First-principles data

CuSi$_2$P$_3$ (No. 44) by vdW-DF-cx -> calculated band gap E$_g$ 0.0 eV
Ba$_3$Mn$_2$CoO$_9$ (No. 160) by AM05 -> density of states within about 0.4 eV of the Fermi energy 0.416 states/eV per atom, spin polarization ratio near the Fermi energy -35.33 %, maximum local spin moment 2.471 μ_B
Pd3Au2Zn2 (C2/m) by r2SCAN -> interband part of Im ε(ω) at a photon energy of 3 eV 9.6, interband part of Im ε(ω) at a photon energy of 5 eV 5.9
La$_2$CuAl$_2$ (No. 12) by r2SCAN -> principal EFG component V$_{zz}$ at the Cu site 1.21 ×10²¹ V/m², electric field gradient asymmetry η at the copper nucleus 0.95, magnitude of e²qQ/h at the Cu site 6.45 MHz, highest Cu NQR frequency 3.68 MHz
CuFeO (No. 129) by r2SCAN -> dip position in the reflection spectrum 580 nm, minimum reflectance of the dip 34 %
(10-13)-oriented CaLa$_2$C surface (No. 164) by r2SCAN -> surface formation energy 0.6 J/m^2
wolframite InTaO$_4$, +1% biaxial strain in the (001) plane by vdW-DF3-opt1 -> calculated band gap E$_g$ 3.6 eV
In$_2$Ga$_3$Al$_2$As$_7$ (No. 160) by SCAN+rVV10 -> calculated minimum direct band gap 0.230 eV
amorphous Ge$_{20}$Te$_{53}$Se$_{27}$ by r2SCAN with HSE06's shift (remark: a learned potential made the glass) -> real part of the refractive index at 1550 nm 3.441
CaRh$_4$In (No. 216) by r2SCAN -> unscreened free-electron (Drude) plasma energy 4.36 eV, lowest-energy plasmon 10.03 eV, LSPR quality factor −ε′/ε″ (λ = 633 nm) 0.60, solar energy absorption of an opaque layer 30 %, VLT (10 nm film) 19 %, absorptive part ε$_2$ of the interband dielectric function averaged from 800 to 2500 nm 60
Mg$_2$SnO$_4$ (No. 55), at 600 K by r2SCAN -> phonon frequency below which 50% of the heat is carried for a grain size of 100 nm 123 cm⁻¹, phonon frequency below which 90% of the heat is carried for a grain size of 100 nm 384 cm⁻¹
In$_2$GaO$_4$ (No. 227) by r2SCAN -> volume 13 Å3/atom
hexagonal Ta4InSiC2 (P-6m2, No. 187) by r2SCAN -> density of states at the Fermi level with spin-orbit coupling 0.33 per eV per atom
Sc6Ag5Bi (Immm) by r2SCAN -> lattice constant a 4.888 Å, unit cell dimension b 6.897 Å, c lattice constant 14.78 Å
C$_5$H$_4$N$_2$O$_4$Zn (No. 14) by r2SCAN+rVV10 -> shear modulus G 13.5 GPa, E 35.8 GPa, lateral contraction ratio ν 0.32, mass density 2.34 g/cm3, B 32.5 GPa, universal anisotropy index A^U 1.2
B2 TaRu (Pm-3m), (100) surface, ending in Ta over Ru by r2SCAN -> work function 4.2 eV
BaAgF$_5$ (No. 15) by r2SCAN -> CBM effective mass 7.50 m_e
Cd3Se2S (Cc), N on S's site, in the growth that favours it most by r2SCAN+rVV10 with HSE06 band edges -> defect formation energy of the +3 charge state for E$_F$ at the valence band edge 3.55 eV, defect formation energy of the +2 charge state for E$_F$ at the valence band edge 3.44 eV, defect formation energy of the 0 charge state for E$_F$ at the valence band edge 3.53 eV, defect formation energy of the -1 charge state for E$_F$ at the valence band edge 3.73 eV
Ba$_2$SrMn$_2$O$_8$ (No. 166) by HISS -> hole eff. mass (directional harmonic avg.) 3.632 m_e, VRH shear modulus G 35.44 GPa, polycrystalline Young's modulus (Hill) 93.15 GPa, elastic tensor component C$_{11}$ 120.7 GPa, elastic tensor component C$_{12}$ 59.67 GPa, elastic tensor component C$_{13}$ 57.71 GPa
(10-10)-oriented Mn$_6$Ge$_2$B surface (No. 189), Mn termination above Ge by r2SCAN -> outward displacement of the outermost Mn atoms relative to the slab centre -0.04 Å
Ni$_{14}$PtAu (No. 38) by r2SCAN -> bare plasma frequency ω$_{pl}$ 5.46 eV, square root of the mean-square Fermi velocity 3.87 ×10⁵ m/s, ρλ 8.62 ×10⁻¹⁶ Ω m², smallest principal plasma frequency 4.84 eV, Drude plasma energy (maximum over directions) 5.91 eV, ρ$_{0λ}$ along the best axis 7.41 ×10⁻¹⁶ Ω m²
Eu2VO4(SO4) (I-4m2) by r2SCAN -> mean atoms-in-molecules (AIM) basin volume for Eu 16.0 Å³, mean atoms-in-molecules (AIM) basin volume for V 7.5 Å³, mean atoms-in-molecules (AIM) basin volume for S 3.4 Å³, mean atoms-in-molecules (AIM) basin volume for O 15.6 Å³
TbFe(CN)$_6$·4H$_2$O (No. 63) by HSE06 (remark: 4f levels left out) -> calculated band gap E$_g$ 2.9 eV
MgZn$_2$Te$_3$ (No. 9), interstitial H atom (H$_{\mathrm{i}}$), in the growth that favours it most by r2SCAN+rVV10 with HSE06 band edges -> defect formation energy of the +1 charge state for E$_F$ at the valence band edge 1.00 eV, defect formation energy of the 0 charge state for E$_F$ at the valence band edge 2.61 eV, defect formation energy of the -1 charge state for E$_F$ at the valence band edge 3.11 eV
AgTeSe (No. 160) by r2SCAN+rVV10 (remark: metallic, and in good metals electrons carry most of the heat) -> Pugh ratio (K/G) 5.69, longitudinal speed of sound 3.24 km s⁻¹, shear sound velocity 1.22 km s⁻¹, mean sound speed 1.39 km s⁻¹, T$_D$ 137 K, κ$_L$,min 0.35 W/mK
GdMoO$_4$Br (No. 2) by r2SCAN -> stiffness coefficient c$_{45}$ 1.6 GPa, stiffness coefficient c$_{46}$ 3.4 GPa, stiffness coefficient c$_{56}$ 0.8 GPa
BeNi$_7$Sn$_8$(BO$_3$)$_{16}$ (No. 148), temperature: 300 by PET-OMat, anharmonic (SCPH), at 300 K, on a structure that the potential relaxed and DFT didn't -> V(300 K) from SCPH with an ML potential 9.81 Å3/atom
TlInSn$_2$Cl$_8$ (No. 2), 119Sn Mössbauer effect by r2SCAN+rVV10 -> Sn Mössbauer isomer shift with respect to CaSnO$_3$ or SnO$_2$ 3.97 mm/s, ΔE$_Q$(Sn) 1.14 mm/s, principal EFG component V$_{zz}$ at the Sn site -13.2 ×10²¹ V/m², electric field gradient asymmetry η at the tin nucleus 0.53
As2ZrO5 (Cmc21) by HSE06 -> calculated minimum direct band gap 3.871 eV
wurtz-stannite Li$_2$CdGeO$_4$ by r2SCAN -> effective mass of holes in the c direction 1.2 m_e, m*$_h$,a 4.7 m_e, hole effective mass along b 14 m_e
NdNi2Bi2 (P4/nmm) by r2SCAN -> volume 22 Å3/atom
La6SnGe2 (Immm) by r2SCAN -> magnetic ordering (Curie) temperature 102 K, magnetic ordering temperature in the mean-field approximation 184 K, Curie–Weiss θ 165 K, bandwidth of the spin-wave dispersion 597 meV